| crystal | symmetry | case | functional | remark | result | experiment |
|---|---|---|---|---|---|---|
| cubic Ca6TaO8(110) surface | Fm-3m | half a layer of Ca termination above 2 O | r2SCAN meta-GGA | - | isotropic part of the surface stress tensor (positive for tension) 0.0 N/m | - |
| In4GaAl3P8 | P-4m2 | - | PET-OMat-S (machine-learned potential) | - | minimum optical phonon frequency ω_min at the Γ point (imaginary modes negative) 44.53 cm⁻¹; directionally averaged lattice thermal conductivity κL at 300 K 28.32 W/m-K; lattice thermal conductivity perpendicular to the c axis at 300 K 33.27 W/m-K; lattice thermal conductivity parallel to c (300 K) 18.43 W/m-K; direction-averaged lattice contribution to the thermal conductivity at 300 K with every element isotopically pure 28.49 W/m-K | - |
| monoclinic MgIn3Ga2 | C2/m | - | r2SCAN meta-GGA | - | worst-axis resistivity scaling figure of merit ρ0 × λ 15.6 ×10⁻¹⁶ Ω m² | - |
| orthorhombic Na2YVF8 | Cmmm | - | HSE06 hybrid DFT | - | magnitude of the largest V magnetic moment within atomic spheres 1.52 μ_B | - |
| tetragonal CoNiPdPt | I-4m2 | - | r2SCAN meta-GGA | - | volume-normalized absorption cross section of a small nanosphere in water (400–700 nm) 13 μm²/μm³; volume-normalized absorption cross section of a small nanosphere in water (700–1350 nm) 3.6 μm²/μm³ | - |
| orthorhombic MgCoBO4 | Pnma | Al dopant on a Mg site | r2SCAN with HSE06 band edges | - | zero-phonon transition energy for hole capture by the q = 0 defect 3.26 eV; lattice relaxation energy for hole capture by the 0 charge state 0.50 eV; avg. phonon energy (h⁺ capture at q = 0) 76 meV; lower bound on the electron–phonon coupling strength (Huang–Rhys S) for hole capture at defect charge 0 6.6; classical barrier height Eb for nonradiative h⁺ capture at q = 0 3.83 eV; peak emission energy Eem for hole capture at charge 0 (if radiative) 2.76 eV | - |
| triclinic NH4V3O7 | P-1 | - | r2SCAN+U+rVV10 | - | stiffness coefficient c45 1.6 GPa; stiffness coefficient c46 0.6 GPa; stiffness coefficient c56 -5.3 GPa | - |
| I4/mcm Mo5Si3(100) on P213 OsSi(100) | - | - | r2SCAN+rVV10 | this method failed a lab check: work of separation | W_sep 4.53 J m⁻² | - |
| Sc3Ru2Pd | P4/mmm | - | r2SCAN meta-GGA | metallic, and in good metals electrons carry most of the heat | electronic contribution to the thermal conductivity at 300 K (Wiedemann–Franz law) 97 W/m-K; K/G 2.33; longitudinal sound velocity vL 5.49 km/s; shear-wave speed cs 2.87 km/s; Debye-averaged speed of sound 3.21 km/s; θ_Debye 373 K; κ_min 0.95 W/m-K | - |
| rhombohedral Y4Ir2Cu | R-3m | - | r2SCAN meta-GGA | - | width of the photon-energy range with hyperbolic dispersion 0.00 eV; average imaginary part of the interband relative permittivity (800–2500 nm) 22 | - |
| RbK3Zn2As2H2 | Pm | -2.4% uniaxial strain along [001] | M06-SX | - | calculated band gap Eg 2.3 eV | - |
| monoclinic KNa2TlCl4 | P2/m | - | r2SCAN+rVV10 | - | electric field gradient (EFG) Vzz at potassium nuclei -1.44 ×10²¹ V/m²; η of the EFG at K 0.10; magnitude of CQ(K) 2.09 MHz; highest K NQR frequency 1.05 MHz; electric field gradient (EFG) Vzz at thallium nuclei -4.91 ×10²¹ V/m²; η of the EFG at Tl 0.30 | - |
| cubic La3Au3Bi4(110) surface | I-43d | 2 Bi termination above LaAu, from the bulk band edges | r2SCAN+rVV10 | - | valence band maximum below the vacuum level 4.8 eV | - |
| Cs2Ni3S4 | Fmmm | - | r2SCAN shifted to the HSE06 gap | - | refractive index na at 589 nm 2.61; refractive index at 589 nm for light polarized along b 2.59; real part of the refractive index for E ∥ c at 589 nm 2.39 | - |
| tetragonal ZnFeGeO4 | P4_122 | - | r2SCAN+U | - | separation of the two highest valence bands in the VBM spin channel 0.00 eV | - |
| monoclinic K2Ce2NpS6 | C2/m | - | r2SCAN+rVV10 shifted to the HSE06 gap | - | calculated E_onset − Eg 0.03 eV; photon energy at which the direct absorption coefficient reaches 10 μm⁻¹ 2.36 eV; absorption coefficient at 589 nm from direct transitions 0.00 per μm; ideal PCE at 0.5 μm absorber thickness (direct transitions only) 10.7 % | - |
| Ag2ZnGeSe4 | I-4 | Zn vacancy, in the growth that favours it most | r2SCAN with HSE06 band edges | further charges may be stable | energy of formation for net charge +2 with the electron chemical potential at the VBM 1.67 eV; energy of formation for net charge +1 with the electron chemical potential at the VBM 1.57 eV; energy of formation for net charge 0 with the electron chemical potential at the VBM 1.35 eV; energy of formation for net charge -1 with the electron chemical potential at the VBM 1.67 eV; energy of formation for net charge -2 with the electron chemical potential at the VBM 1.97 eV | - |
| orthorhombic LiMg6InTe8(100) surface | Imm2 | - | r2SCAN+rVV10 | - | surface energy σ 0.5 J m⁻² | - |
| tetragonal V5MnRu2 | I4/mmm | - | r2SCAN meta-GGA | - | average imaginary part of the interband relative permittivity (800–2500 nm) 41 | - |
| orthorhombic Bi4O4Se3 | Amm2 | electron transport | r2SCAN with spin–orbit coupling | The undoped crystal's own electrons and holes change the coefficient by 10 μV/K or more up to 10¹⁹ per cm³ at 600 K and up to 10²⁰ at 900 K, and the second set's often at heavier doping and lower temperature too. Those values, of which some even have their sign reversed, hang on the gap, and on giving electrons and holes the same relaxation time. r2SCAN usually makes a gap too narrow. HSE06 gives these bands a gap of 0.71 eV | peak thermoelectric power factor per relaxation time at 300 K for a thermopower magnitude of 100 μV/K or more 3.9 ×10¹⁰ W/(m K² s) | - |
| monoclinic Cs3AlGe2O7 | C2/c | - | r2SCAN meta-GGA | - | phonon free energy Fph(50 K) 61 meV atom⁻¹; phonon free energy Fph(100 K) 57 meV atom⁻¹; phonon free energy Fph(200 K) 40 meV atom⁻¹; phonon free energy Fph(298 K) 16 meV atom⁻¹; phonon free energy Fph(600 K) -96 meV atom⁻¹; phonon free energy Fph(1000 K) -300 meV atom⁻¹ | - |
| Ti2TaSi2 | P4/mbm | - | r2SCAN meta-GGA | - | interband part of Im ε(ω) at a photon energy of 3 eV 16; interband part of Im ε(ω) at a photon energy of 5 eV 8.7 | - |
| monoclinic CuSeF | C2/m | - | r2SCAN+rVV10 | - | 3d-projected electron count per Cu site in the occupied bands 9.5; DOS-weighted average of E − EF over occupied Cu 3d states -2.41 eV; 4p-projected electron count per Se site in the occupied bands 4.0; DOS-weighted average of E − EF over occupied Se 4p states -3.90 eV; 2p-projected electron count per F site in the occupied bands 5.7; DOS-weighted average of E − EF over occupied F 2p states -5.55 eV | - |
| NaLa2WO6 | P21/c | - | r2SCAN+U | - | distance to the convex hull 8 meV atom⁻¹; density 7.06 g/cm³ | - |
| ScVPt2Sn2 | Pmn21 | - | r2SCAN meta-GGA | - | distance to the convex hull 0.0 meV atom⁻¹; cohesion energy 5.26 eV per atom; density 9.88 g/cm³; SOC-corrected formation energy -0.817 eV per atom | - |
| rhombohedral BiFeO3 | R3m | - | PBEsol+U | without LO-TO splitting | highest optical phonon frequency at Γ 604 cm⁻¹ | BiFeO3 (rhombohedral R3c): highest zone-centre phonon = 525 cm⁻¹ (bulk sample, E mode, Raman spectroscopy) |
| MgCdS2 | P1 | - | r2SCAN meta-GGA | - | CBM effective mass 0.24 m_0 | - |
| orthorhombic Pd4SnB | Cmc2_1 | 119Sn Mössbauer spectroscopy | r2SCAN meta-GGA | - | Sn isomer shift relative to CaSnO3 or SnO2 1.62 mm/s; quadrupole splitting ΔEQ of Sn -1.39 mm/s; electric field gradient (EFG) Vzz at tin nuclei 16.7 ×10²¹ V/m²; η of the EFG at Sn 0.16 | - |
| orthorhombic Mg4Se3Cl2 | Fdd2 | - | HSE06 hybrid DFT | - | calculated minimum vertical gap between the valence and conduction bands 3.85 eV; bandgap calculated with spin–orbit coupling (SOC) 3.06 eV | - |
| cubic HfNiGe | F-43m | - | r2SCAN meta-GGA | - | calculated smallest same-k valence-to-conduction gap with SOC 1.36 eV | - |
| Ag3Bi3MnSe8 | R-3m | - | r2SCAN+rVV10 | - | Mn–Se nearest-neighbor distance 2.61 Å; Ag–Se nearest-neighbor distance 2.80 Å; Bi–Se nearest-neighbor distance 2.91 Å | - |
| rhombohedral Sr4Se3S | R-3m | at 300 kelvin | r2SCAN+rVV10 | - | phononic part of the thermal conductivity for heat flow along the crystallographic a axis 9.1 W/m-K; b-axis lattice thermal conductivity 9.1 W/m-K; κ_lat (c axis) 8.3 W/m-K | - |